Computed values

Within r2SCAN, Pd5Mg2Y [I4/mmm, no. 139] is found to have a cell volume V (16 atoms) of 263.0 Å³.